CaBiO2I (I4mm, #107); r2SCAN+rVV10; magnetic moment per atom: 0.00 μB per atom
NiFeF6 (R32, #155); r2SCAN+U (remark: the magnetic order is undecided); magnetic moment per atom: 0.12 μB per atom
Tm3ScNi8Sn4 (Pmm2, #25); r2SCAN (remark: 4f moments left out); magnetic moment per atom: 0.00 μB per atom
AgO (C2, #5); r2SCAN; magnetic moment per atom: 0.00 μB per atom
LaBe2N2 (P4/mbm, #127); r2SCAN; magnetic moment per atom: 0.00 μB per atom
HfSeCl2 (Immm, #71); r2SCAN+D4; magnetic moment per atom: 0.00 μB per atom
Na3BO3 (P63/m, #176); r2SCAN; magnetic moment per atom: 0.00 μB per atom
Gd2NBr2 (P3m1, #156); r2SCAN+rVV10; magnetic moment per atom: 2.98 μB per atom
Cs2Zn3GeSb4 (C222, #21); r2SCAN; magnetic moment per atom: 0.00 μB per atom
PbLu2Se4 (P2/m, #10); r2SCAN+rVV10; magnetic moment per atom: 0.00 μB per atom
HgZnGeSe4 (P-42c, #112); r2SCAN+rVV10; magnetic moment per atom: 0.00 μB per atom
TiHCl (Pmmn, #59); rev-vdW-DF2; magnetic moment per atom: 0.00 μB per atom
perovskite HgTiO3 (R-3c, #167); r2SCAN+rVV10; magnetic moment per atom: 0.00 μB per atom
Rb2Li2GeO4 (P-1, #2); r2SCAN; magnetic moment per atom: 0.00 μB per atom
Lu5YPd4 (P4/mmm, #123); r2SCAN; magnetic moment per atom: 0.11 μB per atom
Rb2BeTiO4 (C2221); r2SCAN; magnetic moment per atom: 0.00 μB per atom